## Cd on top of BeTe(110)
r2SCAN results
interface energy: 0.21 J/m²

## YRh on top of InGaAs2(001)
r2SCAN results
interface energy: -0.37 J/m²

## Co2Si on top of Si(001)
r2SCAN results
interface energy: 0.816 J/m²

## Au2Ga on top of AlAs(001)
r2SCAN results
interface energy: 0.52 J/m²

## NbCr2 on top of diamond(110)
r2SCAN results
interface energy: 3.36 J/m²